Calculated properties

| Crystal | Space group | Functional | Remark | Result |
|---|---|---|---|---|
| thallium silver selenide (TlAgSe₂) | P3̄1m, No. 162 | revPBE+D3 | D3 may have made this false | unit cell volume (24 atoms) 672.7 Å³ |
| Na2Pd | P4/nmm | PBE | - | unit cell volume 145.7 Å³; number of formula units Z 2 |
| ZrO2 | I4/m | PET-OMat-S (machine-learned potential) | - | volume of the conventional unit cell 357.0 Å³; number of formula units Z 8 |
| rock-salt InN | Fm-3m | PBE | - | unit cell volume 104.5 Å³; number of formula units Z 4 |
| chromium rhodium sulfide (Cr₃RhS₆) | R3̄, No. 148 | r2SCAN | - | cell volume (hexagonal axes, 30 atoms) 512.7 Å³; volume per atom 17.09 Å³ |
| Ba-Sr-Pd compound Ba₁₄SrPd | Amm2, No. 38 | r2SCAN | - | cell volume V (Z = 2) 1973 Å³ |
| HgBi2 | P6/mmm | LDA | - | unit-cell volume (Z = 1) 84.10 Å³ |
| TaNiSi | F-43m | WC | - | cell volume V 177.6 Å³; number of formula units Z 4 |
| InAl₃SbAs₃ | P3m1, No. 156 | PET-MAD-S 1.6 (machine-learned potential) | - | unit-cell volume 206.7 Å³; number of atoms in the cell 8 |
| osmium selenide (OsSe₆) | P1̄, No. 2 | r2SCAN+rVV10 | - | cell volume V (Z = 1) 154.9 Å³ |
| FePd (iron palladium) | R3̄m, No. 166 | MACE-MPA-0 (machine-learned potential) | - | volume of the conventional unit cell (hexagonal axes) 84.51 Å³; number of formula units Z 3 |
| Si₅NbAl₂C₄ | P3m1, No. 156 | PBEsol | - | unit-cell volume 134.9 Å³; number of atoms in the cell 12 |
| AlB3SbAs3 | Pm | r2SCAN | - | unit-cell volume (Z = 1) 135.8 Å³ |
| simple hexagonal elemental tin | - | r2SCAN | - | unit cell volume (1 atom) 27.50 Å³ |
| AlB₃Sb₃As | Pm, No. 6 | PBEsol | - | volume of the unit cell 152.9 Å³; number of atoms in the cell 8; volume per atom 19.12 Å³ |
| cesium zinc phosphide (Cs₄ZnP₂) | R3̄m, No. 166 | r2SCAN | - | unit-cell volume (hexagonal axes) 907.1 Å³; number of atoms in the cell 21 |